Simulation summary

- Ni4SiGe3 (space group Pmn21): PET-OMat-S (machine-learned potential) unit-cell volume (16 atoms) 212.2 Å³